Calculations on Mg₂BiS in R3̄m, no. 166 with AM05 yield a bulk modulus B of 53 GPa.
Calculations on In₅Te₃(311) in Cmcm, no. 63 with r²SCAN+rVV10 (remark: perhaps lowered by a distortion) yield a surface energy γ of 0.35 J/m^2.
With r²SCAN with HSE06 band edges, we obtain for Si on B's site in CsNbB2O6 in Pmn21 a transition level ε(1+/0) measured from the VBM of 4.13 eV and a transition level ε(1+/0) measured down from the CBM of 0.68 eV.
Calculations on Au₂ZrAl in Fm3̄m, no. 225 with r²SCAN yield a reflectance at a wavelength of 450 nm of 50 %, a reflectance at a wavelength of 550 nm of 55 %, a reflectance at a wavelength of 633 nm of 57 % and a reflectance at a wavelength of 650 nm of 58 %.
With r²SCAN+rVV10, we obtain for Ti₄MoWSe₂Te₁₀ in Cm, no. 8 (under uniaxial strain of -1% in the [010] direction) a density of states N(E) averaged over approximately EF ± 0.4 eV of 0.690 states/eV per atom, a strain energy per atom of 0.640 meV atom⁻¹ and a uniaxial stress σ (positive in tension) of -0.832 GPa.
Calculations on BeTe in F4̄3m, no. 216 with revPBE+D3 yield an elastic stiffness constant C33 of 104 GPa, an elastic stiffness constant C44 of 55.3 GPa and an elastic stiffness constant C66 of 55.3 GPa.
Calculations on Cu2FeSc2O6 in P2/m with r²SCAN+U yield a largest local moment of 3.76 μ_B, a volume magnetization μ0M of 0.00 T and an energetic preference for ferromagnetism over the lowest-lying alternative ordering of -79 meV per magnetic atom.
With r²SCAN+rVV10, we obtain for amorphous Ge–Te (23 at.% Ge and 77 at.% Te) (remark: a learned potential made the glass) a gravimetric density of 5.397 g/cm³, a Young's modulus (Y) of 19.430 GPa, a mean coordination number ⟨r⟩ of 2.577, an average bond distance of 2.701 Å and a per-atom formation energy of 0.076 eV per atom.
With PET-MAD-S 1.6 (machine-learned potential), we obtain for LiGaTe₂ in R3̄m, no. 166 a cell volume per atom of 24.6 A^3/atom.
Calculations on FeVO₃ in R3̄, no. 148 with r²SCAN+U yield a formation energy from the elements of -2.12 eV per atom.
With r²SCAN, we obtain for Pt₉GaAl₂ in P4/mmm, no. 123 a formation energy from the elements of -0.64 eV per atom.
Calculations on Be₃B in Pnma, no. 62 with r²SCAN yield a volumetric mass density of 2.07 g/cm³, a formation energy ΔEcp relative to the most competing phases of 101 meV atom⁻¹, a cohesive energy Ec of 4.34 eV per atom and a D(EF) of 0.15 per eV per atom.